CrAl₄ in Im3̄m / vdW-DF3-opt1 / unit cell volume (Z = 2): 180.3 Å³
L10 PtPd / EAM (force field) / unit cell volume: 29.49 Å³ / number of formula units Z: 1 / volume per atom: 14.75 Å³
mercury(II) iodide in I4₁/amd / rVV10 / unit cell volume: 1967 Å³ / number of atoms in the cell: 48
TlInCd₂F₄Cl₂ in I4mm / GGA-PBEsol / unit cell volume (Z = 2): 419.5 Å³ / volume per atom: 20.97 Å³
Sn₂CdO₃ in Pmn2₁ / rev-vdW-DF2 / unit cell volume: 236.2 Å³ / number of formula units Z: 2
cubic germanium monosulfide in Fm3̄m / AM05 / unit cell volume (Z = 4): 152.1 Å³ / volume per atom: 19.01 Å³
Sr₃AlSbO₇ in I4mm / HSE06 hybrid DFT / unit cell volume (24 atoms): 315.1 Å³
Cs₈Rb₉O₄ in P3̄ / r2SCAN+rVV10 / unit cell volume (Z = 1): 1235 Å³ / volume per atom: 58.83 Å³
SrHf₃O₄N₂ in P1 / r2SCAN meta-GGA / unit cell volume: 132.4 Å³ / number of atoms in the cell: 10
Ta₃Ga in Pm3̄n / GGA-PBEsol / unit cell volume (Z = 2): 135.1 Å³
ReB4 in P63/mmc / RPBE / unit cell volume: 81.90 Å³ / number of formula units Z: 2
HfTaAg in P4/nmm / r2SCAN meta-GGA / unit cell volume (6 atoms): 112.9 Å³ / volume per atom: 18.82 Å³
MgZrNi₂ in Fm3̄m / r2SCAN meta-GGA / unit cell volume (Z = 4): 238.9 Å³
BaSrIr in P2₁/m / vdW-DF-cx / unit cell volume (6 atoms): 232.0 Å³ / volume per atom: 38.67 Å³
NbV₃Se₁₀ in P1 / GGA-PBEsol / unit cell volume: 284.5 Å³ / number of atoms in the cell: 14 / volume per atom: 20.32 Å³
PdCoNi₅AgIn₄ in Pmm2 / SevenNet-0 (machine-learned potential) / unit cell volume (Z = 1): 200.1 Å³
PtSn4 in Ccce / LAK / unit cell volume (20 atoms): 511.2 Å³ / volume per atom: 25.56 Å³
Ti3WCu2 in P4/mmm / BLYP / unit cell volume: 94.14 Å³ / number of atoms in the cell: 6
KPtP in P2₁3 / r2SCAN meta-GGA / unit cell volume (12 atoms): 269.2 Å³
Mg2Rh2Si in P4/mbm / r2SCAN meta-GGA / unit cell volume (10 atoms): 159.2 Å³
Si(SeO₃)₂ in Pa3̄ / r2SCAN+rVV10 / unit cell volume (36 atoms): 429.8 Å³
Pt₂TeS₃ in P3̄m1 / rVV10 / unit cell volume (12 atoms): 259.4 Å³ / volume per atom: 21.62 Å³
BaSrAl₂Ga₂O₈ in P3̄ / DFT-LDA / unit cell volume: 190.1 Å³ / number of atoms in the cell: 14
cubic boron phosphide / DFT-LDA / unit cell volume (Z = 4): 91.04 Å³
Hf₂SnO₆ in P3̄1m / WC / unit cell volume: 109.9 Å³ / number of atoms in the cell: 9
Zn₂GaO₂N in Cmc2₁ / r2SCAN meta-GGA / unit cell volume (Z = 4): 280.8 Å³ / volume per atom: 11.70 Å³
Ge3STe2 in Cm / r2SCAN+rVV10 / unit cell volume: 301.2 Å³ / number of formula units Z: 2
C15 LuRh₂ in Fd3̄m / PET-OMAD-S (machine-learned potential) / unit cell volume (24 atoms): 402.1 Å³ / volume per atom: 16.76 Å³
MnP-type chromium arsenide / r2SCAN meta-GGA / unit cell volume: 133.8 Å³ / number of atoms in the cell: 8 / volume per atom: 16.72 Å³
Cr₂Ni₂₁B₆ in Fm3̄m / GGA-PBE / unit cell volume (116 atoms): 1139 Å³
AgYSSe in R3m / HISS / unit cell volume (hexagonal axes, 12 atoms): 274.9 Å³ / volume per atom: 22.91 Å³
Mn₂Ga₂AlIn in Amm2 / r2SCAN meta-GGA (remark: doubtful) / unit cell volume: 212.2 Å³ / number of formula units Z: 2 / volume per atom: 17.68 Å³